Within r2SCAN meta-GGA, Ag2Zn2SiO5 (P63) is found to have a unit cell volume of 789.0 Å³, a number of formula units Z of 6 and a volume per atom of 13.15 Å³. LuSeH (P-6m2) was studied in PBEsol+D3(BJ), where its unit cell volume equals 43.14 Å³ and its number of atoms in the cell equals 3. Within r2SCAN+U, RbGaUCl6 (P-31c) is found to have a unit cell volume (18 atoms) of 647.3 Å³. Within SOGGA, NiCu8In5 (Amm2) is found to have a unit cell volume of 406.9 Å³ and a number of formula units Z of 2. YbCdGe (P-62m) was studied in r2SCAN meta-GGA, where its unit cell volume (9 atoms) equals 200.2 Å³. diamond cubic Si (Fd-3m) was studied in Tersoff (force field), where its unit cell volume equals 160.3 Å³ and its number of atoms in the cell equals 8. Within r2SCAN meta-GGA, LiHgAsO4 (Cmcm) is found to have a unit cell volume of 348.9 Å³ and a number of formula units Z of 4. Within MACE-MPA-0 (machine-learned potential), CoPtSi2 (P2_1) is found to have a unit cell volume (8 atoms) of 101.2 Å³. Sr2BaCaMg2P2As2 (Cm) was studied in r2SCAN meta-GGA, where its unit cell volume (20 atoms) equals 561.9 Å³ and its volume per atom equals 28.10 Å³. V5Ge3 (P6_3/mcm) was studied in r2SCAN+rVV10, where its unit cell volume equals 226.6 Å³ and its number of formula units Z equals 2. CaS2O7 (P-1) was studied in SevenNet-l3i5 (machine-learned potential), where its unit cell volume equals 349.4 Å³ and its number of atoms in the cell equals 20. Within PBE+U, La8Mn4O17 (C2) is found to have a unit cell volume of 828.2 Å³ and a number of formula units Z of 2.